Simulation summary

crystal; space group; theory; remark; result
Sr2Ta2O7; Cmc21; r2SCAN meta-GGA; -; "cell volume 616.0 Å³; number of formula units Z 4"
CuPN2; I-42d; HSE06 hybrid DFT; -; "cell volume (16 atoms) 153.6 Å³; volume per atom 9.600 Å³"
MgMnSe2; Cm; HSE06 hybrid DFT; not the ground state; "cell volume 420.9 Å³; number of formula units Z 4"
hexagonal GeSb4Te7; P-3m1; rev-vdW-DF2; -; "cell volume 395.0 Å³; number of atoms in the cell 12; volume per atom 32.92 Å³"
CsKRbIrH6; F-43m; DFT (PBEsol); -; "cell volume 649.8 Å³; number of formula units Z 4"
Sc3ZrCo2Ga2; Pn-3m; r2SCAN meta-GGA; -; "cell volume (Z = 2) 280.5 Å³; volume per atom 17.53 Å³"
barium orthogermanate (Ba2GeO4); C2/m; r2SCAN meta-GGA; -; "cell volume 481.0 Å³; number of atoms in the cell 28"
rock-salt niobium carbide; Fm-3m; BEEF-vdW; -; cell volume (8 atoms) 90.24 Å³